Calculated properties

formula; symmetry; theory; unit-cell volume (12 atoms) [Å³]; volume per atom [Å³]
GaB2P3; P3m1; DFT (LDA); 168.1; 14.01